{"compound": "WMoF6", "space_group": "P4/mmm", "system": "transition: Néel", "method": "r2SCAN+U fit to orders, mean field", "mean-field Néel temperature by the fit to orders [K]": 409}
{"compound": "lanthanum ferrite perovskite", "space_group": "#62", "system": "transition: Néel", "method": "r2SCAN+U fit to orders", "mean-field Néel temperature by the fit to orders [K]": 887, "Curie-Weiss temperature by the fit to orders [K]": -1019, "magnon bandwidth by the fit to orders [meV]": 91, "magnon speed by the fit to orders [km/s]": 31.1, "measured": "Curie-Weiss temperature = -2000 K (very approximate, Curie-Weiss law poorly obeyed)"}
{"compound": "Rb3Mn2Cl7", "space_group": "I4/mmm", "method": "r2SCAN+U+rVV10 fit to orders, mean field", "mean-field Néel temperature by the fit to orders [K]": 128}
{"compound": "cobalt trifluoride", "space_group": "#14", "system": "transition: Néel", "method": "r2SCAN+U fit to orders, mean field", "mean-field Néel temperature by the fit to orders [K]": 570}